## CaEu₂MoO₆ in P2₁/c
r2SCAN results
total spin moment: 14.0 μB/formula unit

## Cu₂CdGeTeS₃ in Cm
HSE06 results
magnetic moment: 0.00 μB per formula unit

## Mg4Rh2CoAu in R-3m
r2SCAN results
remark: another spin order may be lower
magnetic moment: 1.02 μB per formula unit

## Sr2CaNi9 in R-3m
r2SCAN results
net moment per formula unit: 3.23 μB

## Ni₂SbP in P2₁/c
r2SCAN+rVV10 results
magnetic moment per formula unit: 0.00 μB

## La₂Rh in I4/mcm
PBE results
magnetic moment: 0.00 μB per formula unit

## rock-salt YBi in Fm-3m
r2SCAN results
magnetic moment per formula unit: 0.00 μB

## Y5Si2B8 in P4/mbm
r2SCAN results
magnetic moment: 0.00 μB/formula unit

## lanthanum magnesium titanate (La₂MgTiO₆) in I4/m
HSE06 results
net moment per formula unit: 0.00 μB

## CoNi₅ in P2/m
PBEsol results
remark: another spin order may be lower
total magnetic moment per formula unit: 4.75 Bohr magnetons

## Sm₂Co₁₅Ga₂ in R-3m
r2SCAN results
remark: 4f moments left out
magnetic moment: 23.81 μB per formula unit

## WV₃S₈ in P-6m2
r2SCAN results
remark: another spin order may be lower
net magnetic moment: 2.86 μB/formula unit

## La₃Cr₂N₆ in I4/mmm
r2SCAN results
total spin moment per formula unit: 0.00 μB

## CdMnSeTe in R-3m
PBE results
remark: doubtful: it relaxed to a cell whose proportions differ from the given one's by over 8%; another spin order may be lower
total magnetic moment: 4.92 μB per formula unit

## (C₅H₆N₅)₂Cl₂·H₂O in P2/c
HSE06+D3 results
magnetic moment: 0.00 μB per formula unit

## NbMn₂ in Fd-3m
r2SCAN+rVV10 results
total magnetic moment per formula unit: 0.00 Bohr magnetons